Computed values

Compound  Symmetry  Functional  Total spin moment [μB/formula unit]
Bi4Te5  #160  r2SCAN+rVV10  0.00
Cr2VAs3  #193  DFT-r2SCAN  0.00
W3Mo5  Pmm2  DFT-r2SCAN  0.00
ZnMgBa2As2F2  #115  DFT-r2SCAN  0.00
Ga4Al2O9  P-3c1  DFT-HSE06  0.00
FeMnGe  #62  HISS  5.82
Ag2CdSnTe4  Pc  DFT-r2SCAN  0.00
PdZnCuF6  #15  r2SCAN+U  1.00